Co3FeY2 (space group P6_3/mmc) was studied in r²SCAN, where its avg. Bader charge (Y) equals 1.45 e, its avg. Bader charge (Fe) equals -0.44 e and its avg. Bader charge (Co) equals -0.82 e.
Within r²SCAN, SnAuBaGe2 (space group I4mm) is found to have an avg. Bader charge (Ba) of 1.31 e, an avg. Bader charge (Au) of -0.87 e, an avg. Bader charge (Sn) of -0.03 e and an avg. Bader charge (Ge) of -0.20 e.
Within r²SCAN, Co6TmGe6 (space group P6/mmm) is found to have an avg. Bader charge (Tm) of 1.58 e, an avg. Bader charge (Co) of -0.15 e and an avg. Bader charge (Ge) of -0.11 e.
NbAt4 (space group C2/m) was studied in r²SCAN+rVV10, where its avg. Bader charge (Nb) equals 1.36 e and its avg. Bader charge (At) equals -0.34 e.
VCoIr2 (space group P4/mmm) was studied in r²SCAN, where its avg. Bader charge (V) equals 1.35 e, its avg. Bader charge (Co) equals 0.21 e and its avg. Bader charge (Ir) equals -0.78 e.
In5Mg (space group Cmmm) was studied in r²SCAN, where its avg. Bader charge (Mg) equals 1.40 e and its avg. Bader charge (In) equals -0.28 e.
Within r²SCAN, AuCo3Sc4 (space group P4/mmm) is found to have an avg. Bader charge (Sc) of 1.50 e, an avg. Bader charge (Co) of -1.33 e and an avg. Bader charge (Au) of -1.98 e.
Within r²SCAN, CuPt2Ir (space group R-3m) is found to have an avg. Bader charge (Ir) of 0.08 e, an avg. Bader charge (Pt) of -0.20 e and an avg. Bader charge (Cu) of 0.33 e.
Within r²SCAN+rVV10, Ga2HgRb2Cl6 (space group P-1) is found to have an avg. Bader charge (Rb) of 0.88 e, an avg. Bader charge (Hg) of 0.02 e, an avg. Bader charge (Ga) of 1.13 e and an avg. Bader charge (Cl) of -0.67 e.
IrNi2Ba2 (space group R-3m) was studied in r²SCAN+rVV10, where its avg. Bader charge (Ni) equals -0.26 e and its avg. Bader charge (Ir) equals -1.03 e.
Within r²SCAN, SrAsO3 (space group Cm) is found to have an avg. Bader charge (Sr) of 1.68 e, an avg. Bader charge (As) of 2.22 e and an avg. Bader charge (O) of -1.30 e.
HgCs2BrCl3 (space group Immm) was studied in r²SCAN+rVV10, where its avg. Bader charge (Cs) equals 0.87 e, its avg. Bader charge (Hg) equals 0.88 e, its avg. Bader charge (Br) equals -0.56 e and its avg. Bader charge (Cl) equals -0.69 e.
Zn5AgCa6 (space group Cmmm) was studied in r²SCAN, where its avg. Bader charge (Ca) equals 1.30 e, its avg. Bader charge (Ag) equals -1.41 e and its avg. Bader charge (Zn) equals -1.28 e.
CuRuLa2 (space group Amm2) was studied in r²SCAN, where its avg. Bader charge (La) equals 1.17 e, its avg. Bader charge (Ru) equals -1.41 e and its avg. Bader charge (Cu) equals -0.94 e.
PuKFr2Br6 (space group Fm-3m) was studied in r²SCAN+U, where its avg. Bader charge (Fr) equals 0.90 e, its avg. Bader charge (K) equals 0.83 e, its avg. Bader charge (Pu) equals 1.94 e and its avg. Bader charge (Br) equals -0.76 e.
Within r²SCAN, CaRhPN (space group P4/nmm) is found to have an avg. Bader charge (Ca) of 1.52 e, an avg. Bader charge (Rh) of -0.29 e, an avg. Bader charge (P) of 0.83 e and an avg. Bader charge (N) of -2.05 e.
C16H15N3O2 (space group Cc) was studied in r²SCAN+rVV10, where its avg. Bader charge (C) equals 0.18 e, its avg. Bader charge (H) equals 0.07 e, its avg. Bader charge (O) equals -1.17 e and its avg. Bader charge (N) equals -0.55 e.
Within r²SCAN, Ir4CoY2Si3 (space group P-4m2) is found to have an avg. Bader charge (Y) of 1.83 e, an avg. Bader charge (Co) of 0.29 e, an avg. Bader charge (Ir) of -1.82 e and an avg. Bader charge (Si) of 1.11 e.
Fe2CeSr3O9 (space group P-3m1) was studied in r²SCAN+U, where its avg. Bader charge (Sr) equals 1.64 e, its avg. Bader charge (Ce) equals 2.31 e, its avg. Bader charge (Fe) equals 1.96 e and its avg. Bader charge (O) equals -1.24 e.
YMgFe4 (space group F-43m) was studied in r²SCAN, where its avg. Bader charge (Y) equals 1.45 e, its avg. Bader charge (Mg) equals 1.50 e and its avg. Bader charge (Fe) equals -0.74 e.
CeNi(PO4)2 (space group P-3m1) was studied in r²SCAN+U, where its avg. Bader charge (Ce) equals 2.51 e, its avg. Bader charge (Ni) equals 1.49 e, its avg. Bader charge (P) equals 3.90 e and its avg. Bader charge (O) equals -1.47 e.
Within r²SCAN, Zn5Mg (space group P6/mmm) is found to have an avg. Bader charge (Mg) of 1.58 e and an avg. Bader charge (Zn) of -0.32 e.
Within r²SCAN+U, FeGa2SnO6 (space group P1) is found to have an avg. Bader charge (Fe) of 1.49 e, an avg. Bader charge (Ga) of 1.99 e, an avg. Bader charge (Sn) of 2.54 e and an avg. Bader charge (O) of -1.33 e.
Within r²SCAN, VMnNa2Se4 (space group P2/m) is found to have an avg. Bader charge (Na) of 0.85 e, an avg. Bader charge (Mn) of 1.21 e, an avg. Bader charge (V) of 1.43 e and an avg. Bader charge (Se) of -1.09 e.